DFT results

HSE06 run on vanadium(IV) oxide sulfate (VO(SO4)) (space group P4/nmm) finished: theoretical energy gap = 3.66 eV
r²SCAN run on Al3 La2 Pt1 (space group R-3m) finished: density of states within about 0.2 eV of the Fermi energy = 0.495 states/eV per atom
HSE06 fit to orders, Monte Carlo run on NiAs-type vanadium monotelluride (space group P6_3/mmc), transition: Néel finished: Néel temperature from HSE06 energy mapping = 540 K
r²SCAN+U run on K1 Ni1 O9 P3 (space group R3) finished: frequency of the highest phonon mode = 1333 cm^-1, frequency of the highest longitudinal optical (LO) mode at the Γ point = 1317 cm^-1, average phonon frequency ⟨ω⟩ = 504 cm^-1, Debye temp. (from avg. phonon frequency) = 967 K, largest phonon band gap = 89 cm^-1, vibrational zero-point energy = 93.8 meV atom⁻¹
r²SCAN run on HfNi2P2 (space group P-3m1) finished: mean imaginary dielectric constant ε₂ due to interband transitions at wavelengths of 800 to 2500 nm = 21
r²SCAN run on B1 Rh1 W1 (space group Cmcm) finished: E_form = -0.27 eV per atom
r²SCAN run on Mg5 Pt10 Si16 (space group F-43m) finished: shear modulus = 69.4 GPa, Young's modulus (Y) = 179 GPa, transverse contraction ratio = 0.29, ρ = 8.36 g/cm3, B = 142 GPa, universal anisotropy index A^U = 0.03
r²SCAN with HSE06 band edges run on Bi3In5S12 (space group C2/m), In on Bi's site, site 4i at 0.45 0 0.29 (remark: further charges may be stable) finished: full width at half maximum of the emission band at 300 K for hole capture at charge -2 = 0.37 eV
r²SCAN run on BaCaZr2O6 (space group Imm2) finished: number of electrons in occupied 5p states per Ba atom = 5.9, occupied Ba 5p band center relative to the valence band maximum = -10.08 eV, number of electrons in occupied 4d states per Zr atom = 1.8, occupied Zr 4d band center relative to the valence band maximum = -2.65 eV, number of electrons in occupied 2p states per O atom = 5.1, occupied O 2p band center relative to the valence band maximum = -1.59 eV
r²SCAN run on Ge1 Li1 Sc1 (space group P-62m) finished: ρ × λ (worst axis) = 156 ×10⁻¹⁶ Ω m²
r²SCAN run on Au2 Cu1 V1 (space group P4/mmm) finished: interband ε2 at 3 eV = 11, interband ε2 at 5 eV = 5.5
r²SCAN run on (110) K2 N2 Si1 surface (space group Ibam) finished: work function = 1.63 eV